Simulation summary

| Compound | Symmetry | Method | Result |
|---|---|---|---|
| Ti₂Co₃Zn intermetallic | P4/mmm, no. 123 | r²SCAN | dNN(Ti–Co) 2.51 Å; dNN(Co–Zn) 2.54 Å |
| BaSc₂Sn₂O (barium scandium tin oxide) | P4/mmm, no. 123 | r²SCAN | dNN(Sc–O) 2.29 Å; dNN(Sn–Sn) 2.93 Å; dNN(Ba–O) 3.37 Å |
| Ba₃Au₄In₄ intermetallic | Immm, no. 71 | r²SCAN | dNN(Au–In) 2.89 Å; dNN(Ba–Au) 3.35 Å |
| Na₃Tc₂O₆ (sodium technetium oxide) | C2/m, no. 12 | r²SCAN | dNN(Tc–O) 1.98 Å; dNN(Na–O) 2.23 Å |
| Cu₄AuZn₃ intermetallic | Pmma, no. 51 | r²SCAN | dNN(Cu–Zn) 2.54 Å; dNN(Cu–Au) 2.64 Å |
| PuRhH₄ (plutonium rhodium hydride) | Cmcm, no. 63 | r²SCAN | dNN(Rh–H) 1.72 Å; dNN(Pu–H) 2.38 Å |
| ScMg₅Pd₄ intermetallic | P4/mmm, no. 123 | r²SCAN | dNN(Mg–Pd) 2.72 Å; dNN(Sc–Mg) 3.18 Å |
| Ga₂Se₃ (gallium selenide) | P6₁22, no. 178 | r2SCAN+rVV10 | dNN(Ga–Se) 2.34 Å |